Computed values

| formula | space group | functional | result |
|---|---|---|---|
| BiTiO3 | R-3c, No. 167 | optB86b-vdW | volume of the conventional unit cell (hexagonal axes, 30 atoms) 363.0 Å³ |
| Cs2CaGeBr6 | P6_3mc, No. 186 | r2SCAN+rVV10 | volume of the conventional unit cell (Z = 2) 704.4 Å³; volume per atom 35.22 Å³ |
| NaGe2N3 | Cmc2_1, No. 36 | r2SCAN+rVV10 | volume of the conventional unit cell 290.4 Å³; number of atoms in the cell 24 |
| Zr3C2 | P6_3/mmc, No. 194 | r²SCAN | volume of the conventional unit cell 158.9 Å³; number of atoms in the cell 10 |
| CaPdF4 | I4/mcm, No. 140 | r2SCAN+rVV10 | volume of the conventional unit cell 317.0 Å³; number of atoms in the cell 24; volume per atom 13.21 Å³ |
| ordered PbGe0.5Sn0.5 | Pmm2, No. 25 | HSEsol | volume of the conventional unit cell 271.0 Å³; number of atoms in the cell 8 |
| Li2PdPt2SN8 | C2/m | PET-MAD-S 1.6 (machine-learned potential) | volume of the conventional unit cell 299.5 Å³; number of formula units Z 2 |
| SnGeSeTe | Pm, No. 6 | rev-vdW-DF2 | volume of the conventional unit cell 223.1 Å³; number of formula units Z 2 |